B-tantalum(V) oxide, gold in an interstitial position (Au_i) | r2SCAN with HSE06 band edges (remark: further charges may be stable) | ZPL (e⁻ capture at q = +3) 2.69 eV | lattice reorganization energy λ (e⁻ capture, initial q = +3) 1.27 eV | mean phonon energy E_ph for capture of an electron by the +3 charge state 63 meV | lower bound on the Huang–Rhys factor S for electron capture in charge state +3 20.2 | classical energy barrier to non-radiative electron capture by the defect in charge state +3 0.40 eV | emission peak energy for radiative electron capture in charge state +3 1.42 eV
rutile titanium(IV) oxide, vacancy-fluorine pair (Vac_O–F_O) | HSE (remark: sensitive to the host's soft mode; F_O–v_O(+3) may not be converged) | transition level ε(3+/+) measured from the VBM 3.14 eV | transition level ε(3+/+) measured down from the CBM 0.25 eV